Within r2SCAN meta-GGA, Lu3NiGa5 (space group P-62m) is found to have an unscreened Drude ħω_p of 3.03 eV, a lowest-energy plasmon of 15.03 eV, a solar absorptivity of the opaque material of 45 %, a visible light transmittance of a 10 nm film of 20 %, a bandwidth of hyperbolic dispersion of 0.00 eV and an average interband dielectric loss factor ε″ over the 800–2500 nm band of 26.
tetragonal Pt<sub>3</sub>RuSc<sub>4</sub> (space group P4/mmm) was studied in r2SCAN meta-GGA, where its unscreened Drude ħω_p equals 5.92 eV, its smallest principal value of unscreened ħω_p equals 5.67 eV, its lowest-energy plasmon equals 11.47 eV, its Q<sub>LSP</sub> (−ε′/ε″) at 633 nm equals 0.75, its solar absorptivity of the opaque material equals 38 % and its visible light transmittance of a 10 nm film equals 46 %.
BiPdSe (space group P3m1) was studied in r2SCAN meta-GGA, where its unscreened Drude ħω_p equals 5.41 eV, its smallest principal value of unscreened ħω_p equals 4.58 eV, its lowest-energy plasmon equals 17.01 eV, its Q<sub>LSP</sub> (−ε′/ε″) at 633 nm equals 0.17, its solar absorptivity of the opaque material equals 35 % and its visible light transmittance of a 10 nm film equals 16 %.
hexagonal V<sub>4</sub>C<sub>3</sub>As (space group P6<sub>3</sub>/mmc) was studied in r2SCAN meta-GGA, where its unscreened Drude ħω_p equals 3.18 eV, its lowest-energy plasmon equals 12.99 eV, its Q<sub>LSP</sub> (−ε′/ε″) at 633 nm equals 0.27, its solar absorptivity of the opaque material equals 39 %, its visible light transmittance of a 10 nm film equals 25 % and its bandwidth of hyperbolic dispersion equals 0.00 eV.
hexagonal Ir₃ErB₂ (space group P6/mmm) was studied in r2SCAN meta-GGA, where its unscreened Drude ħω_p equals 4.44 eV, its smallest principal value of unscreened ħω_p equals 3.29 eV, its lowest-energy plasmon equals 22.11 eV, its solar absorptivity of the opaque material equals 43 %, its visible light transmittance of a 10 nm film equals 23 % and its bandwidth of hyperbolic dispersion equals 0.00 eV.
monoclinic In<sub>4</sub>Zn<sub>2</sub>Ca<sub>3</sub> (space group C2/m) was studied in r2SCAN meta-GGA, where its unscreened Drude ħω_p equals 3.37 eV, its smallest principal value of unscreened ħω_p equals 2.84 eV, its lowest-energy plasmon equals 11.73 eV, its Q<sub>LSP</sub> (−ε′/ε″) at 633 nm equals 0.36, its solar absorptivity of the opaque material equals 40 % and its visible light transmittance of a 10 nm film equals 23 %.
ErAu4 (space group I4/m) was studied in r2SCAN meta-GGA, where its unscreened Drude ħω_p equals 5.10 eV, its lowest-energy plasmon equals 11.64 eV, its Q<sub>LSP</sub> (−ε′/ε″) at 633 nm equals 0.26, its solar absorptivity of the opaque material equals 40 %, its visible light transmittance of a 10 nm film equals 22 % and its bandwidth of hyperbolic dispersion equals 0.00 eV.
Within r2SCAN meta-GGA, WFeRhIr (space group I-4m2) is found to have an unscreened Drude ħω_p of 5.70 eV, a smallest principal value of unscreened ħω_p of 5.62 eV, a solar absorptivity of the opaque material of 40 %, a visible light transmittance of a 10 nm film of 12 %, a bandwidth of hyperbolic dispersion of 0.00 eV and an average interband dielectric loss factor ε″ over the 800–2500 nm band of 28.